Simulation summary

formula, symmetry, theory, lowest principal value of ρe-ph at 300 K from the r2SCAN functional [uOhm cm], resistivity anisotropy ρ_max/ρ_min (r2SCAN), Ziman resistivity ρe-ph at T = 77 K (r²SCAN) [uOhm cm], temperature coefficient of the phonon-limited resistivity at 300 K in r2SCAN [% per K], Drude momentum relaxation time at T = 300 K calculated with r²SCAN [fs], Drude plasma frequency calculated with r2SCAN [eV]
LiZrSiAs, "P4/nmm, No. 129", r2SCAN meta-GGA, 13.05, 6.43, 1.55, 0.41, 23.0, 3.42